Computed values

Calculations on Ni8As2P (space group C2/m) with DFT-r2SCAN yield a total magnetic moment of 0.00 μB per formula unit.